Calculated properties

HSE06 with spin–orbit coupling gives the AlAs/InAlP (37.5% In) interface, (001) orientation, at the in-plane lattice constant of AlAs0.8125P0.1875 a conduction band offset ΔE_c (positive if lower in AlAs) of -0.047 eV, a valence band offset ΔE_v (positive if lower in In0.375Al0.625P) of 0.291 eV, a theoretical band gap of AlAs of 1.936 eV and a theoretical band gap of In0.375Al0.625P of 2.180 eV.

HSE06 with spin–orbit coupling gives Al0.625Ga0.375N/GaN on GaN(0001) a conduction band offset ΔE_c (positive if lower in Al0.625Ga0.375N) of -0.726 eV, a theoretical band gap of Al0.625Ga0.375N of 4.310 eV and a theoretical band gap of GaN of 3.223 eV.

HSE06 with spin–orbit coupling predicts that the GaN/InGaN (25% In) interface, (0001) orientation, at the in-plane lattice constant of Mg0.1875Zn0.8125O has a conduction band offset ΔE_c (positive if lower in GaN) of -0.565 eV, a theoretical band gap of GaN of 3.029 eV and a theoretical band gap of In0.25Ga0.75N of 2.290 eV.

HSE06 with spin–orbit coupling gives Si0.90625Sn0.09375/Ge on Si0.21875Ge0.78125(110) a conduction band offset ΔE_c (positive if lower in Si0.90625Sn0.09375) of 0.331 eV, a valence band offset ΔE_v (positive if lower in Ge) of -0.529 eV, a theoretical band gap of Si0.90625Sn0.09375 of 0.851 eV and a theoretical band gap of Ge of 0.654 eV.

HSE06 with spin–orbit coupling gives the AlGaAs (31.25% Al)/ZnSeTe (6.25% Te) interface, (110) orientation, at the in-plane lattice constant of Ge (remark: this method failed a lab check: barrier for electrons) a conduction band offset ΔE_c (positive if lower in Al0.3125Ga0.6875As) of -0.211 eV.

HSE06 with spin–orbit coupling predicts that the CdS/Cd0.25Mg0.75S0.75Te0.25 interface, (001) orientation, at the in-plane lattice constant of InP has a conduction band offset ΔE_c (positive if lower in CdS) of 0.872 eV, a valence band offset ΔE_v (positive if lower in Cd0.25Mg0.75S0.75Te0.25) of -0.402 eV, a theoretical band gap of CdS of 2.092 eV and a theoretical band gap of Cd0.25Mg0.75S0.75Te0.25 of 2.561 eV.

HSE06 with spin–orbit coupling gives In0.125Al0.5625Ga0.3125N/GaN on GaN(0001) a conduction band offset ΔE_c (positive if lower in In0.125Al0.5625Ga0.3125N) of -0.241 eV, a theoretical band gap of In0.125Al0.5625Ga0.3125N of 3.778 eV and a theoretical band gap of GaN of 3.223 eV.

a dielectric-dependent hybrid with spin–orbit coupling predicts that BaHf0.75Ti0.25O3/BaSnO3 on BaHf0.75Ti0.25O3(001) (remark: this method failed a lab check: barrier for electrons) has a conduction band offset ΔE_c (positive if lower in BaHf0.75Ti0.25O3) of -1.648 eV.

HSE06 with spin–orbit coupling predicts that In0.8125Ga0.1875P/In0.5625Ga0.4375As0.875P0.125 on InP(001) has a conduction band offset ΔE_c (positive if lower in In0.8125Ga0.1875P) of -0.326 eV, a valence band offset ΔE_v (positive if lower in In0.5625Ga0.4375As0.875P0.125) of -0.335 eV, a theoretical band gap of In0.8125Ga0.1875P of 1.368 eV and a theoretical band gap of In0.5625Ga0.4375As0.875P0.125 of 0.707 eV.

HSE06 with spin–orbit coupling gives InAs0.3125P0.6875/InP on InAs0.25P0.75(001) a conduction band offset ΔE_c (positive if lower in InAs0.3125P0.6875) of 0.143 eV, a valence band offset ΔE_v (positive if lower in InP) of 0.142 eV, a theoretical band gap of InAs0.3125P0.6875 of 1.010 eV and a theoretical band gap of InP of 1.295 eV.

HSE06 with spin–orbit coupling gives the Hg0.3125Zn0.4375Mg0.25S/AlAs0.1875P0.5625Sb0.25 interface, (110) orientation, at the in-plane lattice constant of In0.5625Ga0.4375P (remark: this method failed a lab check: barrier for electrons) a conduction band offset ΔE_c (positive if lower in Hg0.3125Zn0.4375Mg0.25S) of 0.584 eV.

HSE06 with spin–orbit coupling gives the MgTe/ZnCdTe (50% Zn) interface, (001) orientation, at the in-plane lattice constant of CdTe a conduction band offset ΔE_c (positive if lower in MgTe) of -0.807 eV, a valence band offset ΔE_v (positive if lower in Zn0.5Cd0.5Te) of -0.790 eV, a theoretical band gap of MgTe of 2.935 eV and a theoretical band gap of Zn0.5Cd0.5Te of 1.338 eV.

HSE06 with spin–orbit coupling gives the InGaAs (93.75% In)/InAlP (75% In) interface, (001) orientation, at the in-plane lattice constant of In0.75Al0.25As a conduction band offset ΔE_c (positive if lower in In0.9375Ga0.0625As) of 0.786 eV, a valence band offset ΔE_v (positive if lower in In0.75Al0.25P) of 0.435 eV, a theoretical band gap of In0.9375Ga0.0625As of 0.333 eV and a theoretical band gap of In0.75Al0.25P of 1.55 eV.

HSE06 with spin–orbit coupling predicts that the CdMgSe (75% Cd)/GaSb interface, (110) orientation, at the in-plane lattice constant of GaSb (remark: this method failed a lab check: barrier for electrons) has a conduction band offset ΔE_c (positive if lower in Cd0.75Mg0.25Se) of 0.459 eV.

HSE06 with spin–orbit coupling predicts that Hg0.125Zn0.4375Cd0.4375S0.4375Te0.5625/MgS0.25Se0.4375Te0.3125 on ZnTe(001) has a conduction band offset ΔE_c (positive if lower in Hg0.125Zn0.4375Cd0.4375S0.4375Te0.5625) of 0.814 eV, a valence band offset ΔE_v (positive if lower in MgS0.25Se0.4375Te0.3125) of 0.741 eV, a theoretical band gap of Hg0.125Zn0.4375Cd0.4375S0.4375Te0.5625 of 1.24 eV and a theoretical band gap of MgS0.25Se0.4375Te0.3125 of 2.80 eV.

HSE06 with spin–orbit coupling gives the SiGe (3.125% Ge)/Si0.46875Ge0.4375Sn0.09375 interface, (110) orientation, at the in-plane lattice constant of Ge a conduction band offset ΔE_c (positive if lower in Si0.96875Ge0.03125) of 0.349 eV, a valence band offset ΔE_v (positive if lower in Si0.46875Ge0.4375Sn0.09375) of -0.307 eV, a theoretical band gap of Si0.96875Ge0.03125 of 0.809 eV and a theoretical band gap of Si0.46875Ge0.4375Sn0.09375 of 0.851 eV.

a dielectric-dependent hybrid with spin–orbit coupling predicts that CaZrO3/PbTiO3 on CaZrO3(001) (remark: this method failed a lab check: barrier for electrons) has a conduction band offset ΔE_c (positive if lower in CaZrO3) of -2.281 eV.

HSE06 with spin–orbit coupling gives the SiGe (68.75% Ge)/Si interface, (001) orientation, at the in-plane lattice constant of Si0.40625Ge0.59375 a conduction band offset ΔE_c (positive if lower in Si0.3125Ge0.6875) of -0.613 eV, a valence band offset ΔE_v (positive if lower in Si) of 0.410 eV, a theoretical band gap of Si0.3125Ge0.6875 of 0.935 eV and a theoretical band gap of Si of 0.732 eV.

HSE06 with spin–orbit coupling gives AlAs/Al0.4375Ga0.5625As on In0.1875Al0.8125As(001) a conduction band offset ΔE_c (positive if lower in AlAs) of 0.168 eV, a valence band offset ΔE_v (positive if lower in Al0.4375Ga0.5625As) of -0.341 eV, a theoretical band gap of AlAs of 1.874 eV and a theoretical band gap of Al0.4375Ga0.5625As of 1.701 eV.

a dielectric-dependent hybrid with spin–orbit coupling predicts that the K0.5Na0.5Ta0.25Nb0.75O3/NaTaO3 interface, (001) orientation, at the in-plane lattice constant of KNbO3 (remark: this method failed a lab check: barrier for electrons) has a conduction band offset ΔE_c (positive if lower in K0.5Na0.5Ta0.25Nb0.75O3) of 0.779 eV.

HSE06 with spin–orbit coupling predicts that the AlSb/In0.1875Al0.8125As0.25Sb0.75 interface, (001) orientation, at the in-plane lattice constant of InAs has a conduction band offset ΔE_c (positive if lower in AlSb) of -0.017 eV, a valence band offset ΔE_v (positive if lower in In0.1875Al0.8125As0.25Sb0.75) of 0.059 eV, a theoretical band gap of AlSb of 1.419 eV and a theoretical band gap of In0.1875Al0.8125As0.25Sb0.75 of 1.462 eV.

HSE06 with spin–orbit coupling gives the CdZnO (12.5% Cd)/ZnO interface, (0001) orientation, at the in-plane lattice constant of Cd0.125Zn0.875O a conduction band offset ΔE_c (positive if lower in Cd0.125Zn0.875O) of 0.261 eV, a theoretical band gap of Cd0.125Zn0.875O of 2.14 eV and a theoretical band gap of ZnO of 2.48 eV.

HSE06 with spin–orbit coupling gives the GaAs/InAlAs (43.75% In) interface, (001) orientation, at the in-plane lattice constant of In0.6875Ga0.3125P a conduction band offset ΔE_c (positive if lower in GaAs) of 0.263 eV, a valence band offset ΔE_v (positive if lower in In0.4375Al0.5625As) of 0.304 eV, a theoretical band gap of GaAs of 1.07 eV and a theoretical band gap of In0.4375Al0.5625As of 1.64 eV.

HSE06 with spin–orbit coupling predicts that the InGaAs (43.75% In)/In0.0625Al0.9375As0.4375Sb0.5625 interface, (001) orientation, at the in-plane lattice constant of InP has a conduction band offset ΔE_c (positive if lower in In0.4375Ga0.5625As) of 0.904 eV, a valence band offset ΔE_v (positive if lower in In0.0625Al0.9375As0.4375Sb0.5625) of -0.064 eV, a theoretical band gap of In0.4375Ga0.5625As of 0.627 eV and a theoretical band gap of In0.0625Al0.9375As0.4375Sb0.5625 of 1.467 eV.

a dielectric-dependent hybrid with spin–orbit coupling predicts that the K0.5Ag0.5NbO3/KNbO3 interface, (001) orientation, at the in-plane lattice constant of NdScO3 (remark: this method failed a lab check: barrier for electrons) has a conduction band offset ΔE_c (positive if lower in K0.5Ag0.5NbO3) of -0.082 eV.

HSE06 with spin–orbit coupling gives the InP/InGaP (75% In) interface, (001) orientation, at the in-plane lattice constant of InP a conduction band offset ΔE_c (positive if lower in InP) of 0.043 eV, a valence band offset ΔE_v (positive if lower in In0.75Ga0.25P) of -0.090 eV, a theoretical band gap of InP of 1.384 eV and a theoretical band gap of In0.75Ga0.25P of 1.337 eV.

HSE06 with spin–orbit coupling predicts that the In0.25Al0.625Ga0.125As0.0625Sb0.9375/InAlSb (25% In) interface, (001) orientation, at the in-plane lattice constant of GaSb has a conduction band offset ΔE_c (positive if lower in In0.25Al0.625Ga0.125As0.0625Sb0.9375) of -0.025 eV, a valence band offset ΔE_v (positive if lower in In0.25Al0.75Sb) of 0.016 eV, a theoretical band gap of In0.25Al0.625Ga0.125As0.0625Sb0.9375 of 1.271 eV and a theoretical band gap of In0.25Al0.75Sb of 1.262 eV.

HSE06 with spin–orbit coupling predicts that the ZnCdSe (87.5% Zn)/Ge interface, (110) orientation, at the in-plane lattice constant of GaAs (remark: this method failed a lab check: barrier for electrons) has a conduction band offset ΔE_c (positive if lower in Zn0.875Cd0.125Se) of 0.031 eV.

a dielectric-dependent hybrid with spin–orbit coupling gives the PbSnO3/K0.5Na0.5TaO3 interface, (001) orientation, at the in-plane lattice constant of PbSn0.25Ti0.75O3 (remark: this method failed a lab check: barrier for electrons) a conduction band offset ΔE_c (positive if lower in PbSnO3) of 0.092 eV.

HSE06 with spin–orbit coupling predicts that the InAsSb (37.5% Sb)/InAsSb (18.75% Sb) interface, (001) orientation, at the in-plane lattice constant of GaSb (remark: a layer has next to no gap) has a conduction band offset ΔE_c (positive if lower in InAs0.625Sb0.375) of -0.106 eV, a valence band offset ΔE_v (positive if lower in InAs0.8125Sb0.1875) of 0.195 eV, a theoretical band gap of InAs0.625Sb0.375 of 0.022 eV and a theoretical band gap of InAs0.8125Sb0.1875 of 0.111 eV.

HSE06 with spin–orbit coupling predicts that the InSb/InAsSb (62.5% Sb) interface, (001) orientation, at the in-plane lattice constant of InAs0.375Sb0.625 (remark: a layer has next to no gap) has a conduction band offset ΔE_c (positive if lower in InSb) of -0.397 eV, a valence band offset ΔE_v (positive if lower in InAs0.375Sb0.625) of 0.257 eV, a theoretical band gap of InSb of 0.113 eV and a theoretical band gap of InAs0.375Sb0.625 of -0.027 eV.

HSE06 with spin–orbit coupling gives the InAsP (75% P)/InAlAs (18.75% In) interface, (001) orientation, at the in-plane lattice constant of InP a conduction band offset ΔE_c (positive if lower in InAs0.25P0.75) of 0.598 eV, a valence band offset ΔE_v (positive if lower in In0.1875Al0.8125As) of 0.061 eV, a theoretical band gap of InAs0.25P0.75 of 1.094 eV and a theoretical band gap of In0.1875Al0.8125As of 1.753 eV.